SevenNet-l3i5 (machine-learned potential) gives TiIrCoNi (space group Pmmm) a volume of the conventional unit cell of 51.14 Å³ and a number of formula units Z of 1.